At the r²SCAN+U level, triclinic W₄ZnCu₃O₁₆ (P1, #1) shows a field gradient Vzz (Zn) of 4.19 ×10²¹ V/m², a field gradient's asymmetry (Zn) of 0.49, a quadrupole coupling size (Zn) of 12.4 MHz and a highest NQR line (Zn) of 3.56 MHz.

At the r²SCAN+rVV10 level, monoclinic C₄H₂N₃O₄Rb (P2₁/c, #14) shows a field gradient Vzz (Rb) of -5.45 ×10²¹ V/m², a field gradient's asymmetry (Rb) of 0.40, a quadrupole coupling size (Rb) of 17.6 MHz and a highest NQR line (Rb) of 9.04 MHz.

At the DFT (r2SCAN) level, hexagonal Nb₃SnSe₆ (P6₃22, #182) shows a field gradient Vzz (Sn) of 0.07 ×10²¹ V/m², a field gradient's asymmetry (Sn) of 0.00, a field gradient Vzz (Se) of 6.97 ×10²¹ V/m² and a field gradient's asymmetry (Se) of 0.39.

According to DFT (r2SCAN), monoclinic NiZrSc₃ (C2/m, #12) has a field gradient Vzz (Zr) of 3.94 ×10²¹ V/m², a field gradient's asymmetry (Zr) of 0.58, a quadrupole coupling size (Zr) of 16.8 MHz, a highest NQR line (Zr) of 4.75 MHz, a field gradient Vzz (Ni) of -1.83 ×10²¹ V/m² and a field gradient's asymmetry (Ni) of 0.27.

At the DFT (r2SCAN) level, orthorhombic AgPd₂P₂O₈ (Fddd, #70) shows a field gradient Vzz (Ag) of 5.81 ×10²¹ V/m², a field gradient's asymmetry (Ag) of 0.99, a field gradient Vzz (P) of 1.73 ×10²¹ V/m² and a field gradient's asymmetry (P) of 0.68.

According to r²SCAN+rVV10, NiTe2Se2 (C2/m) has a field gradient Vzz (Ni) of 1.74 ×10²¹ V/m², a field gradient's asymmetry (Ni) of 0.35, a quadrupole coupling size (Ni) of 6.82 MHz, a highest NQR line (Ni) of 3.48 MHz, a field gradient Vzz (Te) of 43.0 ×10²¹ V/m² and a field gradient's asymmetry (Te) of 0.51.

At the DFT (r2SCAN) level, LaCrFeP2 (I-4m2) shows a field gradient Vzz (La) of -6.29 ×10²¹ V/m², a field gradient's asymmetry (La) of 0.00, a quadrupole coupling size (La) of 31.3 MHz, a highest NQR line (La) of 6.71 MHz, a field gradient Vzz (Cr) of 1.69 ×10²¹ V/m² and a field gradient's asymmetry (Cr) of 0.00.

At the r²SCAN+rVV10 level, rhombohedral Y₂PTe (R3m, #160) shows a field gradient Vzz (P) of 0.14 ×10²¹ V/m², a field gradient's asymmetry (P) of 0.00, a field gradient Vzz (Te) of 5.03 ×10²¹ V/m² and a field gradient's asymmetry (Te) of 0.00.

According to DFT (r2SCAN), trigonal PtBiTeO₆ (P3̄1c, #163) has a field gradient Vzz (Bi) of 13.1 ×10²¹ V/m², a field gradient's asymmetry (Bi) of 0.00, a quadrupole coupling size (Bi) of 134 MHz, a highest NQR line (Bi) of 22.4 MHz, a field gradient Vzz (Te) of 5.71 ×10²¹ V/m² and a field gradient's asymmetry (Te) of 0.00.

At the DFT (r2SCAN) level, MnFe (C2/m) shows a field gradient Vzz (Mn) of -1.15 ×10²¹ V/m², a field gradient's asymmetry (Mn) of 0.37, a quadrupole coupling size (Mn) of 9.17 MHz, a highest NQR line (Mn) of 2.68 MHz, a field gradient Vzz (Fe) of -1.26 ×10²¹ V/m² and a field gradient's asymmetry (Fe) of 0.07.

According to r²SCAN+rVV10, rhombohedral Pb₂AsI (R3̄m, #166) has a field gradient Vzz (Pb) of 7.29 ×10²¹ V/m², a field gradient's asymmetry (Pb) of 0.00, a field gradient Vzz (As) of -4.67 ×10²¹ V/m², a field gradient's asymmetry (As) of 0.00, a quadrupole coupling size (As) of 35.1 MHz and a highest NQR line (As) of 17.5 MHz.

At the r²SCAN+U level, monoclinic CoSrSbO₅ (C2/c, #15) shows a field gradient Vzz (Sr) of 12.3 ×10²¹ V/m², a field gradient's asymmetry (Sr) of 0.01, a quadrupole coupling size (Sr) of 90.7 MHz, a highest NQR line (Sr) of 15.1 MHz, a field gradient Vzz (Co) of -15.0 ×10²¹ V/m² and a field gradient's asymmetry (Co) of 0.43.